Task: estimate the LDA result for In2Te3 (space group #12).
Answer: cell volume (Z = 2) 294.1 Å³

Q: What does GGA-PBEsol give for CaNi3 (space group #166)?
A: The cell volume (hexagonal axes, 36 atoms) is 500.3 Å³.